monoclinic CeBa2RbBr8 in P2/m by r2SCAN+U -> enthalpy of formation -2.29 eV/atom